Compound, Space group, Case, Functional, Remark, Result
olivine Mg2SiO4, -, positive charge carriers (holes), HSE06 + spin-orbit coupling, -, Seebeck coefficient at 900 K (doping 1e+18 per cm³) 751 μV/K; Seebeck coefficient at 900 K (doping 1e+19 per cm³) 552 μV/K; Seebeck coefficient at 900 K (doping 1e+20 per cm³) 355 μV/K; Seebeck coefficient at 900 K (doping 1e+21 per cm³) 165 μV/K
C6H6CaCl2N2O, "Pc, monoclinic", positive charge carriers (holes), r2SCAN + spin-orbit coupling, "The holes are so heavy that they may hop rather than move in bands, which the calculation assumes", Seebeck coefficient at 900 K (doping 1e+18 per cm³) 846 μV/K; Seebeck coefficient at 900 K (doping 1e+19 per cm³) 648 μV/K; Seebeck coefficient at 900 K (doping 1e+20 per cm³) 450 μV/K; Seebeck coefficient at 900 K (doping 1e+21 per cm³) 253 μV/K
Zn(OH)F, Pnma, electrons, r2SCAN + spin-orbit coupling, -, Seebeck coefficient at 900 K (doping 1e+18 per cm³) -521 μV/K; Seebeck coefficient at 900 K (doping 1e+19 per cm³) -325 μV/K; Seebeck coefficient at 900 K (doping 1e+20 per cm³) -145 μV/K
YAgP2S6, "P-31c, trigonal", conduction electrons, r2SCAN + spin-orbit coupling, -, Seebeck coefficient at 900 K (doping 1e+18 per cm³) -748 μV/K; Seebeck coefficient at 900 K (doping 1e+19 per cm³) -550 μV/K; Seebeck coefficient at 900 K (doping 1e+20 per cm³) -351 μV/K; Seebeck coefficient at 900 K (doping 1e+21 per cm³) -149 μV/K
ordered Ga1.5Al0.5O3, "P-1, triclinic", positive charge carriers (holes), HSE06 + spin-orbit coupling, -, Seebeck coefficient at 900 K (doping 1e+18 per cm³) 823 μV/K; Seebeck coefficient at 900 K (doping 1e+19 per cm³) 624 μV/K; Seebeck coefficient at 900 K (doping 1e+20 per cm³) 426 μV/K; Seebeck coefficient at 900 K (doping 1e+21 per cm³) 227 μV/K
Rb2Pt3S4, "Fmmm, orthorhombic", conduction electrons, HSE06 + spin-orbit coupling, -, Seebeck coefficient at 900 K (doping 1e+18 per cm³) -738 μV/K; Seebeck coefficient at 900 K (doping 1e+19 per cm³) -540 μV/K; Seebeck coefficient at 900 K (doping 1e+20 per cm³) -343 μV/K; Seebeck coefficient at 900 K (doping 1e+21 per cm³) -150 μV/K